DFT results

Calculations on MnNi (Cmmm) with MEAM (force field) yield a cell volume (Z = 6) of 140.3 Å³. Calculations on Sn4ZrGe3 (P3m1) with LDA yield a volume of the conventional unit cell of 236.7 Å³ and a number of formula units Z of 1. With PET-OMat-S (machine-learned potential), we obtain for TiRuCo2Si5 (P3m1) a cell volume of 127.9 Å³ and a number of atoms in the cell of 9. With SevenNet-l3i5 (machine-learned potential), we obtain for cadmium selenate (CdSeO4) (Cmcm) a cell volume of 367.0 Å³ and a number of atoms in the cell of 24. Calculations on rock-salt potassium fluoride with PBE0 yield a unit-cell volume of 154.4 Å³ and a number of atoms in the cell of 8. With PBEsol, we obtain for InAl2As2P (P3m1) a volume of the unit cell (Z = 2) of 284.1 Å³ and a volume per atom of 23.68 Å³. Calculations on Mo3Sb2 (R-3m) with MACE-MPA-0 (machine-learned potential) yield a cell volume V (hexagonal axes, Z = 6) of 576.2 Å³. Calculations on CdSb2O6 (P-31m) with r²SCAN yield a cell volume V of 115.6 Å³ and a number of atoms in the cell of 9.